Computed values

Within rMS-RPBEl, AlB2-type tantalum diboride is found to have a cell volume (3 atoms) of 27.50 Å³.
KNaLiCu3P2 in R3m was studied in r²SCAN, where its cell volume (hexagonal axes) equals 445.2 Å³ and its number of formula units Z equals 3.
Within GGA-PBE, cubic vanadium nitride is found to have a cell volume of 69.75 Å³, a number of atoms in the cell of 8 and a volume per atom of 8.719 Å³.
Within HSE, Ba4CaTe5 in I4/mmm is found to have a cell volume (20 atoms) of 833.6 Å³.